Computed values

Formula	Symmetry	Method	Result
As1 Mo1 Tc1	#62	DFT-r2SCAN	volume of the unit cell (Z = 4) 180.0 Å³; volume per atom 15.00 Å³
Ge1 La1 Ni2 Si1	#107	DFT-PBEsol	unit cell volume (Z = 2) 163.7 Å³; volume per atom 16.37 Å³
Ga1 S3 Tl3	#2	optB86b-vdW	unit cell volume 369.0 Å³; number of formula units Z 2; volume per atom 26.36 Å³
TaAlCo3Cu	R3m	PET-OMat-S (machine-learned potential)	conventional cell volume (hexagonal axes) 224.1 Å³; number of formula units Z 3
B1 Co4 Fe3	#63	DFT-PBE	unit cell volume 335.4 Å³; number of atoms in the cell 32
ordered Ga0.8Al0.2N	#119	DFT-PBEsol	volume of the unit cell (20 atoms) 226.1 Å³
Cr1 N4 V1 W2	#25	MACE-MPA-0 (machine-learned potential)	cell volume (Z = 2) 148.9 Å³
Fe3 Rh7	#65	DFT-r2SCAN	volume of the conventional unit cell (20 atoms) 268.4 Å³
Fe1 K1 O2	#122	DFT-r2SCAN	cell volume V (16 atoms) 249.1 Å³
La4Au3Ge	Pmm2	DFT-PBEsol	unit cell volume 212.9 Å³; number of formula units Z 1
Ge2 Mo1 Zr2	#127	SevenNet-0 (machine-learned potential)	cell volume V (10 atoms) 180.8 Å³
Ag2 Ge13 O24	#14	DFT-r2SCAN	cell volume 815.9 Å³; number of formula units Z 2
Bi1 Pd4 Sb1 Sr2	#15	DFT-PBEsol	unit cell volume 748.1 Å³; number of atoms in the cell 32
Ba1 Bi1 Fe1 O6 Sr1	#216	DFT-PBEsol	volume of the conventional unit cell 548.3 Å³; number of formula units Z 4
Ge2 Pd1 Y2	#127	DFT-r2SCAN	volume of the conventional unit cell (Z = 2) 206.3 Å³
B4 Ir2 Nb3	#71	DFT-r2SCAN	unit cell volume 204.7 Å³; number of atoms in the cell 18; volume per atom 11.37 Å³
Br2 Cs2 I4 Sn1	#44	MACE-MPA-0 (machine-learned potential)	cell volume 828.9 Å³; number of atoms in the cell 18
Co1 Hf1 Ni1 Si3	#160	DFT-PBEsol	conventional cell volume (hexagonal axes, Z = 3) 257.7 Å³
SrAlTaO5	C2/c	DFT-HSE06	cell volume (32 atoms) 425.6 Å³; volume per atom 13.30 Å³
Ag1 Lu2 Sn1	#225	rev-vdW-DF2	unit cell volume 378.1 Å³; number of atoms in the cell 16; volume per atom 23.63 Å³
H2 I2 Lu2 Se1	#44	r2SCAN+D3	volume of the conventional unit cell (14 atoms) 298.1 Å³
P2 Ti1 Y1	#166	DFT-r2SCAN	cell volume (hexagonal axes) 225.4 Å³; number of formula units Z 3
Li1 N5 Ta3 Ti1	#63	DFT-r2SCAN	unit cell volume (Z = 8) 792.0 Å³; volume per atom 9.900 Å³
NaNiRuF6	P312	r2SCAN+rVV10	unit-cell volume (9 atoms) 103.3 Å³; volume per atom 11.48 Å³